- K2AgAuTe2 in P-6m2: DFT-r2SCAN volume 31.6 Å³ per atom
- LaP₂Ru₂ in I4/mmm: DFT-PBEsol near-Fermi-level density of states (DOS, window half-width ≈ 0.2 eV) 0.494 states/eV per atom
- GaBiC in R-3m: DFT (LDA) near-Fermi-level density of states (DOS, window half-width ≈ 0.2 eV) 0.484 states/eV per atom
- GaAl3BP5 in R3m, +1% biaxial strain in the (0001) plane: DFT-r2SCAN volume 19.1 Å³ per atom
- sarcopside-type Ni3(PO4)2 in P21/c, neutral P vacancy, P-rich: r²SCAN+U ΔE_f 12.00 eV
- CdLi₄Pt₂Zn in P4̄m2: DFT-r2SCAN electronic density of states N(E_F) with SO coupling 0.26 per eV per atom
- HfTaAu in P4/nmm: DFT-r2SCAN elastic modulus c11 221 GPa, elastic modulus c12 132 GPa, elastic modulus c13 135 GPa, elastic modulus c33 256 GPa, elastic modulus c44 77.4 GPa, elastic modulus c66 97.1 GPa
- C2/m NbSb2(20-1) on F-43m BN(110): r²SCAN+rVV10 shortest distance across the interface 2.55 Å, interfacial dipole energy -0.29 eV